We ran vdW-DF-cx on W₃Mn (Cmmm) and found that its volume of the conventional unit cell (8 atoms) is 118.0 Å³ and its volume per atom is 14.75 Å³. We ran r²SCAN on La₂CuSi₃ (Fmmm) and found that its volume of the conventional unit cell is 1030 Å³, its number of atoms in the cell is 48 and its volume per atom is 21.45 Å³. When IrCo₃ (P6̄m2) is calculated with PET-OMat-S (machine-learned potential), the volume of the conventional unit cell is 48.31 Å³ and the number of formula units Z is 1. We ran revPBE+D3 on rock salt MnO (remark: D3 may have made this false) and found that its volume of the conventional unit cell is 88.48 Å³ and its number of atoms in the cell is 8. We ran r²SCAN+rVV10 on Ge2SSe3 (Pm) and found that its volume of the conventional unit cell is 133.2 Å³ and its number of atoms in the cell is 6. When ScNbN₂Br₂ (P6̄m2) is calculated with rev-vdW-DF2, the volume of the conventional unit cell is 109.5 Å³ and the number of atoms in the cell is 6. We ran GGA-PBEsol on CoNi₃B₄ (Cm) and found that its volume of the conventional unit cell (Z = 2) is 124.3 Å³. We ran r²SCAN on BaPd₄Sn₂ (I4/mcm) and found that its volume of the conventional unit cell (28 atoms) is 588.0 Å³. We ran GGA-PBE on Cs2GeF6 (Fm-3m) and found that its volume of the conventional unit cell (36 atoms) is 782.3 Å³. We ran r²SCAN on KCu₂VS₄ (Ama2) and found that its volume of the conventional unit cell is 708.8 Å³ and its number of formula units Z is 4. We ran GGA-PBE on LuGdIn₂ (Fm3̄m) and found that its volume of the conventional unit cell (16 atoms) is 423.4 Å³. We ran r²SCAN+U on Pt₁₃V₈O₄₂ (C2/m) and found that its volume of the conventional unit cell is 1378 Å³, its number of formula units Z is 2 and its volume per atom is 10.94 Å³. When MgHg₄Te₅ (I4̄m2) is calculated with r²SCAN+rVV10, the volume of the conventional unit cell is 689.0 Å³, the number of atoms in the cell is 20 and the volume per atom is 34.45 Å³. When ScFeIrRh (F4̄3m) is calculated with PET-OMat-S (machine-learned potential), the volume of the conventional unit cell (16 atoms) is 244.0 Å³. When CsBr₃ (Pnma) is calculated with SevenNet-0 (machine-learned potential), the volume of the conventional unit cell is 686.5 Å³ and the number of atoms in the cell is 16. We ran MACE-MPA-0 (machine-learned potential) on Mg₄ZnSSe₄ (R3m) and found that its volume of the conventional unit cell (hexagonal axes) is 771.2 Å³ and its number of formula units Z is 3.